| Crystal | Space group | System | Functional | Remark | Result |
|---|---|---|---|---|---|
| CdBeS2 | I-42d | (110) slab, top layer S, then CdBe, from the bulk band edges | hybrid DFT (HSE06) | - | surface ionization energy 6.75 eV |
| Hf3Si2 | P4/mbm | - | DFT (r2SCAN) | - | formation energy -0.84 eV per atom |
| Ca3GaN3 | Cmcm | - | DFT (r2SCAN) | - | volume 15.8 Å³ per atom |
| HfPd14Al | P4/mmm | neutral missing Pd atom (site 2 of 5), 32-atom supercell, elemental reference states | hybrid DFT (HSE06) | doubtful: it includes the strain energy of another functional's geometry | formation energy 1.27 eV |
| ScVB3 | Cmcm | - | DFT (r2SCAN) | - | electrons per atom (filled shells, Sc 3d) 1.9; band centre from the Fermi level (filled shells, Sc 3d) -2.91 eV; electrons per atom (filled shells, V 3d) 3.8; band centre from the Fermi level (filled shells, V 3d) -2.02 eV; electrons per atom (filled shells, B 2p) 2.6; band centre from the Fermi level (filled shells, B 2p) -3.85 eV |
| monolayer ZrNCl on In(101) | - | - | r2SCAN+rVV10 | - | unrelaxed work of separation 0.317 J/m²; spacing 3.358 Å; work function of the contact 3.899 eV; change of vacuum level on adding the sheet 0.820 eV |
| Sc3Pd2Zn3 | P-62m | - | hybrid DFT (HSE06) | - | formation energy -0.67 eV per atom |
| MgSe | R3m | - | DFT (r2SCAN) | signs depend on the cell's orientation | second-harmonic coefficient (d33) 2.30 pm/V; second-harmonic coefficient (d31) -1.72 pm/V; second-harmonic coefficient (d22) 0.98 pm/V |